Simulation summary

| Compound | Symmetry | System | Method | Remark | Result |
|---|---|---|---|---|---|
| alpha-SrSiO3 | C2/c | O vacancy, site 8f at 0.22 0.41 0.38 | DD-RSH-CAM | further charges may be stable | (+1/0) charge transition level above the VBM 4.75 eV; (+1/0) charge transition level below the CBM 4.18 eV |
| Ga₃AlO₆ | R-3 | Alᵢ | DFT-HSE06 | further charges may be stable | (+3/+2) charge transition level above the VBM 5.07 eV; (+3/+2) charge transition level below the CBM 0.22 eV; (+2/+1) charge transition level above the VBM 5.19 eV; (+2/+1) charge transition level below the CBM 0.10 eV; (+1/0) charge transition level above the VBM 5.27 eV; (+1/0) charge transition level below the CBM 0.02 eV |
| Sr₂SnO₄ | Cmce | Snᵢ | r2SCAN with HSE06 band edges | further charges may be stable | (+4/+2) charge transition level above the VBM 2.40 eV; (+4/+2) charge transition level below the CBM 2.21 eV; (+2/0) charge transition level above the VBM 3.60 eV; (+2/0) charge transition level below the CBM 1.00 eV |
| Pr₂MoB₂O₉ | P-1 | Moᵢ | DFT-HSE06 | 4f levels left out | (+6/+5) charge transition level above the VBM 0.67 eV; (+6/+5) charge transition level below the CBM 4.06 eV; (+3/+2) charge transition level above the VBM 2.30 eV; (+3/+2) charge transition level below the CBM 2.43 eV; (+2/+1) charge transition level above the VBM 2.69 eV; (+2/+1) charge transition level below the CBM 2.04 eV |
| A-La₂O₃ | - | Va(La) | PBE0 | the host may rearrange around v_La(-1) | (−1/−3) charge transition level above the VBM 1.91 eV |
| SrCuSbOSe₂ | P2₁/m | N(Se), site 2e at 0.58 0.25 0.71 | DFT-HSE06 | - | (0/−1) charge transition level above the VBM 0.06 eV; (0/−1) charge transition level below the CBM 1.81 eV |
| antiferrodistortive SrTiO₃ | - | Cl(O), site 4a at 0 0 0.25 | DFT-HSE06 | further charges may be stable; By its imaginary polar vibration the perfect crystal would distort at 0 K, and these numbers are for the undistorted form | (+1/0) charge transition level above the VBM 3.39 eV; (+1/0) charge transition level below the CBM 0.00 eV |
| wurtzite ZnO | - | Va(Zn)-Na(Zn) complex | PBE0 | - | (−2/−3) charge transition level above the VBM 2.21 eV |